Simulation summary

monoclinic KEu(NH$_2$)$_3$ [P2$_1$/c, No. 14] by r²SCAN -> mean Bader basin volume (K) 21.5 Å³, mean Bader basin volume (Eu) 19.6 Å³, mean Bader basin volume (N) 19.2 Å³, mean Bader basin volume (H) 5.7 Å³
RbC2O2 [C2/m] by r²SCAN -> mean Bader basin volume (Rb) 26.1 Å³, mean Bader basin volume (C) 8.3 Å³, mean Bader basin volume (O) 18.5 Å³
triclinic Ta$_7$Nb$_2$Pd [P$\bar{1}$, No. 2] by r²SCAN -> mean Bader basin volume (Ta) 17.7 Å³, mean Bader basin volume (Nb) 16.9 Å³, mean Bader basin volume (Pd) 19.2 Å³
monoclinic Ba$_3$PdIn$_3$ [C2/m, No. 12] by r²SCAN -> mean Bader basin volume (Ba) 32.5 Å³, mean Bader basin volume (Pd) 29.3 Å³, mean Bader basin volume (In) 40.2 Å³
hexagonal Hf$_6$Ge$_2$B [P$\bar{6}$2m, No. 189] by r²SCAN -> mean Bader basin volume (Hf) 16.8 Å³, mean Bader basin volume (Ge) 23.6 Å³, mean Bader basin volume (B) 16.0 Å³
trigonal TiSnNbO$_6$ [P$\bar{3}$1c, No. 163] by r2SCAN+U -> mean Bader basin volume (Ti) 7.0 Å³, mean Bader basin volume (Sn) 11.2 Å³, mean Bader basin volume (Nb) 9.2 Å³, mean Bader basin volume (O) 12.6 Å³
orthorhombic PdZn$_5$ [Cmmm, No. 65] by r²SCAN -> mean Bader basin volume (Pd) 17.6 Å³, mean Bader basin volume (Zn) 13.1 Å³
orthorhombic Sr$_6$Ag$_5$Sn [Cmmm, No. 65] by r²SCAN -> mean Bader basin volume (Sr) 21.4 Å³, mean Bader basin volume (Ag) 37.8 Å³, mean Bader basin volume (Sn) 46.4 Å³
tetragonal HfNiPd [I4mm, No. 107] by r²SCAN -> mean Bader basin volume (Hf) 12.9 Å³, mean Bader basin volume (Ni) 14.6 Å³, mean Bader basin volume (Pd) 18.7 Å³
AgCl2 [C2/m] by r2SCAN+rVV10 -> mean Bader basin volume (Ag) 17.1 Å³, mean Bader basin volume (Cl) 27.3 Å³
rhombohedral NaCuF$_2$ [R$\bar{3}$m, No. 166] by r²SCAN -> mean Bader basin volume (Na) 7.5 Å³, mean Bader basin volume (Cu) 17.8 Å³, mean Bader basin volume (F) 15.1 Å³
YGe2 [Cmmm] by r²SCAN -> mean Bader basin volume (Y) 15.7 Å³, mean Bader basin volume (Ge) 24.4 Å³
orthorhombic K$_3$CuSn$_4$ [Pmmn, No. 59] by r²SCAN -> mean Bader basin volume (K) 25.2 Å³, mean Bader basin volume (Cu) 23.0 Å³, mean Bader basin volume (Sn) 46.2 Å³
W2Rh3Ir3 [P-6m2] by r²SCAN -> mean Bader basin volume (W) 12.5 Å³, mean Bader basin volume (Rh) 14.0 Å³, mean Bader basin volume (Ir) 15.7 Å³
orthorhombic Sr$_2$MgSnS$_5$ [Cmc2$_1$, No. 36] by r²SCAN -> mean Bader basin volume (Sr) 18.8 Å³, mean Bader basin volume (Mg) 6.2 Å³, mean Bader basin volume (Sn) 17.4 Å³, mean Bader basin volume (S) 31.1 Å³
monoclinic Hf$_2$Zr$_4$Ti [C2/m, No. 12] by r²SCAN -> mean Bader basin volume (Hf) 24.1 Å³, mean Bader basin volume (Zr) 22.3 Å³, mean Bader basin volume (Ti) 18.5 Å³
Y2Be2GeO7 [P-421m] by r²SCAN -> mean Bader basin volume (Y) 12.4 Å³, mean Bader basin volume (Be) 1.3 Å³, mean Bader basin volume (Ge) 7.1 Å³, mean Bader basin volume (O) 13.7 Å³
trigonal Sr$_2$PdZn$_6$ [P$\bar{3}$m1, No. 164] by r²SCAN -> mean Bader basin volume (Sr) 18.7 Å³, mean Bader basin volume (Pd) 25.1 Å³, mean Bader basin volume (Zn) 19.3 Å³
BaAu7Ge2 [Cmmm] by r²SCAN -> mean Bader basin volume (Ba) 25.9 Å³, mean Bader basin volume (Au) 24.9 Å³, mean Bader basin volume (Ge) 15.1 Å³
monoclinic Sc$_8$C$_2$O [C2/m, No. 12] by r²SCAN -> mean Bader basin volume (Sc) 17.5 Å³, mean Bader basin volume (C) 19.3 Å³, mean Bader basin volume (O) 14.1 Å³
tetragonal Mg$_2$FePd$_9$ [P4/mmm, No. 123] by r²SCAN -> mean Bader basin volume (Mg) 5.4 Å³, mean Bader basin volume (Fe) 10.7 Å³, mean Bader basin volume (Pd) 17.5 Å³
orthorhombic Cs$_2$SrPu$_2$O$_7$ [Aem2, No. 39] by r2SCAN+U -> mean Bader basin volume (Cs) 33.8 Å³, mean Bader basin volume (Sr) 17.0 Å³, mean Bader basin volume (Pu) 14.8 Å³, mean Bader basin volume (O) 15.1 Å³
Lu2Hf2O7 [C2/m] by r²SCAN -> mean Bader basin volume (Lu) 12.8 Å³, mean Bader basin volume (Hf) 11.6 Å³, mean Bader basin volume (O) 17.6 Å³
triclinic ZrSeSI$_2$ [P$\bar{1}$, No. 2] by r2SCAN+rVV10 -> mean Bader basin volume (Zr) 13.5 Å³, mean Bader basin volume (Se) 30.4 Å³, mean Bader basin volume (S) 26.7 Å³, mean Bader basin volume (I) 43.4 Å³
orthorhombic Sc$_6$RhZn$_2$ [Immm, No. 71] by r²SCAN -> mean Bader basin volume (Sc) 15.4 Å³, mean Bader basin volume (Rh) 38.0 Å³, mean Bader basin volume (Zn) 26.2 Å³
SrAcTcN4 [P21/m] by r²SCAN -> mean Bader basin volume (Sr) 19.0 Å³, mean Bader basin volume (Ac) 22.4 Å³, mean Bader basin volume (Tc) 11.6 Å³, mean Bader basin volume (N) 18.4 Å³
Ca4Ta2O9 [P21/c] by r²SCAN -> mean Bader basin volume (Ca) 11.6 Å³, mean Bader basin volume (Ta) 9.1 Å³, mean Bader basin volume (O) 14.1 Å³
tetragonal Ca$_2$Ag$_3$Al$_4$Sn [P$\bar{4}$m2, No. 115] by r²SCAN -> mean Bader basin volume (Ca) 15.0 Å³, mean Bader basin volume (Ag) 30.5 Å³, mean Bader basin volume (Al) 15.1 Å³, mean Bader basin volume (Sn) 31.6 Å³
Ca3In2As4 [C2/c] by r2SCAN+rVV10 -> mean Bader basin volume (Ca) 15.1 Å³, mean Bader basin volume (In) 21.7 Å³, mean Bader basin volume (As) 37.5 Å³
monoclinic Y$_6$Ge$_2$SiSe$_3$ [C2/m, No. 12] by r2SCAN+rVV10 -> mean Bader basin volume (Y) 16.0 Å³, mean Bader basin volume (Ge) 34.0 Å³, mean Bader basin volume (Si) 33.9 Å³, mean Bader basin volume (Se) 32.9 Å³
CaAgGa [P-6m2] by r²SCAN -> mean Bader basin volume (Ca) 14.2 Å³, mean Bader basin volume (Ag) 27.2 Å³, mean Bader basin volume (Ga) 25.2 Å³
tetragonal Sr$_2$Zn$_4$Ga$_3$Si [P$\bar{4}$m2, No. 115] by r²SCAN -> mean Bader basin volume (Sr) 18.8 Å³, mean Bader basin volume (Zn) 18.4 Å³, mean Bader basin volume (Ga) 21.6 Å³, mean Bader basin volume (Si) 22.7 Å³